Calculated properties

YAl$_{0.5}$Lu$_{0.5}$O$_{3}$/KTaO$_{3}$ heterojunction (substrate: PbTiO$_{3}$(001)) / a dielectric-dependent hybrid+SOC / calculated first layer's gap: 7.040 eV / calculated second layer's gap: 3.826 eV